Lu6IrO12 (R-3), at 300 K
functional: DFT-r2SCAN
frequency ω at which the normalized cumulative κ_L reaches 50%: 52 cm⁻¹
frequency ω at which the normalized cumulative κ_L reaches 90%: 143 cm⁻¹

(SF3)(BF4) (I23, No. 197)
functional: a learned potential, harmonic, on a structure that the potential relaxed and DFT didn't
MLIP-predicted lowest ω_opt(Γ) (< 0 if imaginary): 37 cm⁻¹
ω_max(Γ) (MLIP, no LO-TO splitting): 1205 cm⁻¹
minimum phonon frequency over cell-doubling q-points with a machine-learned interatomic potential (negative values denote imaginary frequencies): -7 cm⁻¹
maximum phonon frequency (machine-learning potential): 1229 cm⁻¹

HfZrZn (Fmmm, No. 69)
functional: DFT-r2SCAN
remark: metallic, and in good metals electrons carry most of the heat
K/G: 3.33
longitudinal sound velocity v_L: 4.05 km/s
shear sound velocity: 1.88 km/s
average speed of sound: 2.11 km/s
Debye temperature: 233 K
minimum phonon thermal conductivity: 0.60 W/m·K

VN3S2Cl2 (P-1, No. 2)
functional: r2SCAN+rVV10
elastic modulus c24: 2.5 GPa
elastic modulus c25: -0.4 GPa
elastic modulus c26: 2.4 GPa
elastic modulus c34: -3.8 GPa
elastic modulus c35: 3.3 GPa
elastic modulus c36: -3.4 GPa

Zr6RhIn (R-3, No. 148)
functional: DFT-r2SCAN
elastic modulus c11: 158 GPa
elastic modulus c12: 48.6 GPa
elastic modulus c13: 72.5 GPa
elastic modulus c33: 181 GPa
elastic modulus c44: 45.5 GPa
elastic modulus c14: 11.9 GPa

Cs3BAs2 (C2/c, No. 15)
functional: r2SCAN+rVV10
density: 4.04 g/cm^3
energy relative to competing phases: -53 meV per atom
crystal binding energy relative to isolated atoms: 3.01 eV per atom
experiment: Cs3BAs2 (phase not stated): density = 3.929 g/cm³ (monoclinic, calculated from X-ray cell)

NaTlCeCl6 (P-31c, No. 163)
functional: r2SCAN+rVV10
average volume of sodium atoms by Bader partitioning: 9.1 Å^3
average volume of thallium atoms by Bader partitioning: 32.0 Å^3
average volume of cerium atoms by Bader partitioning: 17.7 Å^3
average volume of chlorine atoms by Bader partitioning: 35.5 Å^3

Ba4Mn2PtO10 (Cmce)
functional: r2SCAN+U
formation energy relative to the convex hull: 0.0 meV per atom
density: 6.86 g/cm^3
formation energy with SOC: -2.403 eV per atom